K2Pb2Ge2O7 (space group P-3), electrons by HSE06 with spin–orbit coupling -> highest power factor normalised by the relaxation time at 300 K 6.9 ×10¹⁰ W/(m K² s), highest power factor normalised by the relaxation time at 600 K 20 ×10¹⁰ W/(m K² s), highest power factor normalised by the relaxation time at 900 K 36 ×10¹⁰ W/(m K² s)
Dion–Jacobson layered perovskite Nb3Ba2CsO10, holes by HSE06 with spin–orbit coupling -> highest power factor normalised by the relaxation time at 300 K 7.8 ×10¹⁰ W/(m K² s), highest power factor normalised by the relaxation time at 600 K 21 ×10¹⁰ W/(m K² s), highest power factor normalised by the relaxation time at 900 K 36 ×10¹⁰ W/(m K² s)
SnK2O2 (space group No. 19), holes by HSE06 with spin–orbit coupling -> highest power factor normalised by the relaxation time at 300 K 4.9 ×10¹⁰ W/(m K² s), highest power factor normalised by the relaxation time at 600 K 10 ×10¹⁰ W/(m K² s), highest power factor normalised by the relaxation time at 900 K 13 ×10¹⁰ W/(m K² s)
BaS3 (space group No. 113), holes by HSE06 with spin–orbit coupling -> peak τ-scaled power factor σS²/τ at 300 K under the constraint abs(S) ≥ 100 μV K⁻¹ 11 ×10¹⁰ W/(m K² s)
SnBiAgS3 (space group No. 11), n-type carriers by HSE06 with spin–orbit coupling -> highest power factor normalised by the relaxation time at 300 K 15 ×10¹⁰ W/(m K² s), highest power factor normalised by the relaxation time at 600 K 37 ×10¹⁰ W/(m K² s), highest power factor normalised by the relaxation time at 900 K 52 ×10¹⁰ W/(m K² s)
Pb2Ti3O8 (space group C2/m), electrons by HSE06 with spin–orbit coupling -> peak τ-scaled power factor σS²/τ at 300 K under the constraint abs(S) ≥ 100 μV K⁻¹ 5.1 ×10¹⁰ W/(m K² s)
CrLi2O4 (space group No. 148), holes by r2SCAN with spin–orbit coupling (remark: The holes are so heavy that they may hop rather than move in bands, which the calculation assumes) -> highest power factor normalised by the relaxation time at 300 K 4.9 ×10¹⁰ W/(m K² s), highest power factor normalised by the relaxation time at 600 K 4.7 ×10¹⁰ W/(m K² s), highest power factor normalised by the relaxation time at 900 K 3.9 ×10¹⁰ W/(m K² s)
Hf2ON2 (space group No. 139), holes by HSE06 with spin–orbit coupling -> highest power factor normalised by the relaxation time at 300 K 48 ×10¹⁰ W/(m K² s), highest power factor normalised by the relaxation time at 600 K 92 ×10¹⁰ W/(m K² s), highest power factor normalised by the relaxation time at 900 K 130 ×10¹⁰ W/(m K² s)